Simulation summary

We ran PET-OMat-S (machine-learned potential) on Na8SeS3 (space group Pm-3m) and found that its volume of the unit cell is 292.7 Å³ and its number of formula units Z is 1. When C10H10N2NaO4ReS2 (space group P-1) is calculated with r2SCAN+rVV10, the volume of the unit cell is 637.8 Å³ and the number of formula units Z is 2. When Nb2NiS5 (space group C2/m) is calculated with r²SCAN, the volume of the unit cell is 584.3 Å³ and the number of atoms in the cell is 32. We ran r²SCAN on LuNbSe4 (space group C2/c) and found that its volume of the unit cell is 581.3 Å³ and its number of atoms in the cell is 24. When ordered NbZr0.5Ti0.5O4 (space group Pm) is calculated with MACE-MPA-0 (machine-learned potential), the volume of the unit cell (12 atoms) is 132.9 Å³. When C14H14CdN6O3S2 (space group C2/c) is calculated with r2SCAN+rVV10, the volume of the unit cell (160 atoms) is 1728 Å³. When ScAgO2 (space group P63/mmc) is calculated with PET-OMAD-S (machine-learned potential), the volume of the unit cell is 108.3 Å³, the number of formula units Z is 2 and the volume per atom is 13.54 Å³. We ran rVV10 on TaMo3S7Se (space group Cm) and found that its volume of the unit cell (Z = 2) is 461.3 Å³. We ran r²SCAN on Ru2Cu7Al3 (space group I-4m2) and found that its volume of the unit cell (24 atoms) is 299.3 Å³. When AlNSCl3 (space group C2/m) is calculated with HSE06+D3, the volume of the unit cell is 596.9 Å³ and the number of formula units Z is 4. We ran GGA-PBEsol on VCr (space group Imma) and found that its volume of the unit cell (8 atoms) is 95.44 Å³. We ran r2SCAN+rVV10 on ordered In0.125Ga0.875As (space group F-43m) and found that its volume of the unit cell (64 atoms) is 1484 Å³. When IrAl2 (space group P4/mmm) is calculated with PW91, the volume of the unit cell (3 atoms) is 51.94 Å³ and the volume per atom is 17.31 Å³. We ran r²SCAN on HfRuPtZn (space group F-43m) and found that its volume of the unit cell (16 atoms) is 248.0 Å³. When ordered Cs0.2Rb0.8F (space group C2/m) is calculated with r2SCAN+rVV10, the volume of the unit cell is 453.6 Å³ and the number of atoms in the cell is 20. When H3PO4 (space group P21/c) is calculated with rev-vdW-DF2, the volume of the unit cell (Z = 4) is 317.8 Å³. When TaTi3C2V2 (space group Pmm2) is calculated with GGA-PBEsol, the volume of the unit cell is 109.9 Å³ and the number of atoms in the cell is 8. When YCuS2 (space group Pnma) is calculated with r²SCAN, the volume of the unit cell is 331.2 Å³ and the number of atoms in the cell is 16. When Al3Ga2PAs4 (space group Imm2) is calculated with GGA-PBEsol, the volume of the unit cell is 445.1 Å³ and the number of formula units Z is 2. We ran HSE06+D3(BJ) on FeOCl-type TiNBr and found that its volume of the unit cell (Z = 2) is 104.5 Å³ and its volume per atom is 17.42 Å³. We ran GGA-PBEsol on Ba5SeS3Te (space group Cm) and found that its volume of the unit cell is 688.5 Å³ and its number of formula units Z is 2. We ran r²SCAN on LaHf2NbN4 (space group P21/m) and found that its volume of the unit cell is 203.5 Å³ and its number of atoms in the cell is 16. When AgCuZnAl (space group F-43m) is calculated with LDA, the volume of the unit cell is 218.6 Å³ and the number of atoms in the cell is 16. We ran PET-MAD-S 1.6 (machine-learned potential) on Hg2Mg2S3Se (space group Pmm2) and found that its volume of the unit cell (8 atoms) is 201.6 Å³. When Ta4W3Ru (space group Pmmm) is calculated with GGA-PBEsol, the volume of the unit cell (8 atoms) is 130.2 Å³. We ran r²SCAN on PtO (space group P42/mmc) and found that its volume of the unit cell is 51.56 Å³ and its number of formula units Z is 2. When SnSiGe2O8 (space group Pmmm) is calculated with GGA-PBEsol, the volume of the unit cell is 117.4 Å³ and the number of formula units Z is 1. We ran r²SCAN on Ba2TaMnO6 (space group Fm-3m) (remark: not the ground state) and found that its volume of the unit cell (Z = 4) is 531.7 Å³. When Tb10B2Br15 (space group P-1) is calculated with r2SCAN+rVV10, the volume of the unit cell is 755.5 Å³ and the number of atoms in the cell is 27. We ran HSE on TiNi2Pt2 (space group C2/m) and found that its volume of the unit cell is 132.9 Å³, its number of formula units Z is 2 and its volume per atom is 13.29 Å³. When rock salt LaN (space group Fm-3m) is calculated with WC, the volume of the unit cell is 145.1 Å³ and the number of formula units Z is 4. We ran GFN1-xTB (tight binding) on In5P2As2Sb (space group R3m) and found that its volume of the unit cell (hexagonal axes) is 855.9 Å³ and its number of formula units Z is 3.